Simulation summary

Cu2Ti2O5 (C2/m, No. 12) was studied in HSE06, where its theoretical E_gap equals 2.5 eV. SrMg2P2 (I4/mmm, No. 139) was studied in HSE06, where its theoretical E_gap equals 1.3 eV. Within HSE06@PBE, GaBP2 (P-4m2, No. 115) (+3% (001) biaxial strain, out-of-plane dimension fixed) is found to have a theoretical E_gap of 1.4 eV. Within HSEsol, dolomite-type MgCdC2O6 (R-3, No. 148) is found to have a theoretical E_gap of 5.6 eV. Within r2SCAN, LiAlTi2N4 (P2/m) is found to have a theoretical E_gap of 0.1 eV. Ta3SnSe6 (P63/mcm) (on the lattice of Ta3SnS6) was studied in PBE, where its theoretical E_gap equals 0.0 eV. Cs2AgPdI5 (Pmm2, No. 25) was studied in r2SCAN+rVV10, where its theoretical E_gap equals 0.9 eV. CsSmCdTe3 (Cmcm, No. 63) was studied in PBE (remark: 4f levels left out), where its theoretical E_gap equals 1.5 eV.